First-principles data

formula	symmetry	functional	ε″ (interband, 0.5 eV)	ε″ (interband, 0.75 eV)	ε″ (interband, 1 eV)	ε″ (interband, 1.25 eV)	ε″ (interband, 1.5 eV)	ε″ (interband, 2 eV)
cubic Ag4AuY	F-43m	r2SCAN meta-GGA	141	74	19	12	11	16
Y2ScAu3	P4/mmm	r2SCAN meta-GGA	68	47	22	9.7	7.0	5.5